Calculated properties

## monoclinic LiCo2O4 (C2/c)
r²SCAN+U results
bulk modulus: 162 GPa

## hexagonal CaMgGe (P-62m)
SOGGA11 results
bulk modulus: 41 GPa